Formula & Symmetry & Functional & Cell volume [Å³] & Number of atoms in the cell \\
\hline
V$_{2}$Os$_{3}$ & I4/mmm & GGA-PBEsol & 135.8 & 10 \\